We ran DFT-r2SCAN on KGdTe2O8 (Cmcm, orthorhombic) and found that its net magnetic moment is 0.58 μB/atom.

When Zn2PN3 (Cmc2_1, orthorhombic) is calculated with DFT-r2SCAN, the net magnetic moment is 0.00 μB/atom.